| crystal | space group | method | result |
|---|---|---|---|
| ScNbN2 | P6_3/mmc | DFT (PBEsol) | unit-cell volume (Z = 2) 84.62 Å³ |
| Mo2VSi3 | Amm2 | MS1 | unit-cell volume (12 atoms) 164.8 Å³ |
| In3AuBi4 | I-42m | DFT (PBEsol) | unit-cell volume 580.6 Å³; number of atoms in the cell 16; volume per atom 36.29 Å³ |
| Ca3Ni4Si2 | C2/m | DFT (r2SCAN) | unit-cell volume 318.2 Å³; number of formula units Z 2; volume per atom 17.68 Å³ |
| MnTaTe4 | P-3m1 | r2SCAN+rVV10 | unit-cell volume (Z = 1) 163.9 Å³ |
| YAgS2 | P-3m1 | PET-OMAD-S+D3(BJ) (machine-learned potential) | unit-cell volume (4 atoms) 78.76 Å³ |
| Tl2Cu2GeS4 | P2/c | HSE06+D3 | unit-cell volume (18 atoms) 372.6 Å³ |
| V3Cr4Mn | P4/mmm | DFT (r2SCAN) | unit-cell volume 103.6 Å³; number of formula units Z 1 |
| ScV3B8 | P6/mmm | DFT (r2SCAN) | unit-cell volume (Z = 1) 98.96 Å³ |
| AgCu3TiSe4 | P-43m | r2SCAN+rVV10 | unit-cell volume (9 atoms) 188.7 Å³ |
| Ba6In2O | R-3 | DFT (r2SCAN) | unit-cell volume (hexagonal axes) 1080 Å³; number of atoms in the cell 27 |
| Ga2BC2 | I4/mmm | SevenNet-l3i5 (machine-learned potential) | unit-cell volume (Z = 2) 108.4 Å³ |